First-principles data

With r²SCAN + spin-orbit coupling, we obtain for Fe$_{5}$Al$_{3}$ (Cmmm) a spin contribution to the magnetization of 1.41 T.